DFT results

- Cu2Al [P-3m1]: EAM (force field) volume of the unit cell (Z = 2) 80.73 Å³
- MgNi6P4 [P-6m2]: PBE unit-cell volume (Z = 1) 132.0 Å³, volume per atom 12.00 Å³
- orthorhombic PdPt₂Ta [Pmmn]: PBEsol volume of the conventional unit cell 121.6 Å³, number of atoms in the cell 8
- Li6SiCrO8 [Pm]: PBE (remark: doubtful) conventional cell volume 169.2 Å³, number of formula units Z 1
- rhombohedral BBe₇Os₂Si₂ [R3m]: r2SCAN unit cell volume (hexagonal axes) 324.0 Å³, number of formula units Z 3
- orthorhombic CoNi₂Si₆ [Immm]: MACE-MPA-0 (machine-learned potential) unit cell volume (Z = 2) 238.1 Å³, volume per atom 13.23 Å³
- KSnAs [P63mc]: PET-OMAD-S+D3(BJ) (machine-learned potential) unit cell volume 173.8 Å³, number of atoms in the cell 6, volume per atom 28.97 Å³
- monoclinic H₇Mn₂Nb [Cc]: r2SCAN volume of the unit cell 316.4 Å³, number of atoms in the cell 40, volume per atom 7.910 Å³
- monoclinic KMoO₆V [Cm]: r2SCAN unit cell volume (18 atoms) 262.1 Å³
- orthorhombic IIn [Cmcm]: r2SCAN conventional cell volume 302.6 Å³, number of atoms in the cell 8
- fluorite-type AuGa₂: PBEsol unit cell volume 225.2 Å³, number of formula units Z 4
- cubic CoFeNi₂ [F4̄3m]: PBEsol cell volume (Z = 4) 172.3 Å³
- monoclinic B₄Be₅MgO₁₂ [P2/m]: MACE-MPA-0 (machine-learned potential) volume of the conventional unit cell (Z = 1) 166.8 Å³
- tetragonal Hf₂PtSi₂ [P4/mbm]: r2SCAN conventional cell volume 163.3 Å³, number of formula units Z 2
- rhombohedral AgCl₆NaSn₂ [R3]: PET-MAD-S 1.6 (machine-learned potential) volume of the conventional unit cell (hexagonal axes, Z = 3) 883.0 Å³, volume per atom 29.43 Å³
- K2PdBr4 [P4/mmm]: r2SCAN volume of the unit cell (7 atoms) 238.5 Å³, volume per atom 34.07 Å³